Simulation summary

MgRuIrGe (F-43m)
functional: LDA
volume of the conventional unit cell: 215.1 Å³
number of atoms in the cell: 16

LiN3 (C2/m)
functional: optPBE-vdW
volume of the conventional unit cell (Z = 2): 88.19 Å³

VIr (C2/m)
functional: vdW-DF3-opt2
volume of the conventional unit cell: 54.62 Å³
number of formula units Z: 2
volume per atom: 13.66 Å³

Pb2TeI2 (R-3m)
functional: r²SCAN+rVV10+SOC
volume of the conventional unit cell (hexagonal axes, 15 atoms): 583.5 Å³

Cu2STe (I-42d)
functional: r2SCAN
volume of the conventional unit cell: 331.8 Å³
number of formula units Z: 4

EuMgF4 (Cmc21)
functional: r2SCAN
volume of the conventional unit cell (24 atoms): 319.2 Å³

In3LaAs2 (P-3m1)
functional: r²SCAN+D3(BJ)
volume of the conventional unit cell (Z = 1): 146.1 Å³

Ni5ZnSe (P4/mmm)
functional: r²SCAN+rVV10
volume of the conventional unit cell: 83.17 Å³
number of atoms in the cell: 7

ZrTaNb2N4 (Pmm2)
functional: r2SCAN
volume of the conventional unit cell: 87.71 Å³
number of atoms in the cell: 8

LaTaNi2Si2 (P63/mmc)
functional: r2SCAN
volume of the conventional unit cell: 202.6 Å³
number of atoms in the cell: 12

SrPdCuSb2 (P4/nmm)
functional: r2SCAN
volume of the conventional unit cell: 229.3 Å³
number of formula units Z: 2

Ca9Y2O12 (P-3m1)
functional: HSE06
volume of the conventional unit cell: 332.6 Å³
number of atoms in the cell: 23
volume per atom: 14.46 Å³

AgP2 (P21/c)
functional: r²SCAN+rVV10
volume of the conventional unit cell: 223.9 Å³
number of atoms in the cell: 12
volume per atom: 18.66 Å³

TiTa2Mo3 (Cmm2)
functional: HSE12s
volume of the conventional unit cell (12 atoms): 196.9 Å³

Pb3SnSe3Te (Amm2)
functional: GFN1-xTB (tight binding)
volume of the conventional unit cell (Z = 2): 414.4 Å³

ThCr2Si2-type SrCo2Si2
functional: PBEsol
volume of the conventional unit cell (Z = 2): 158.9 Å³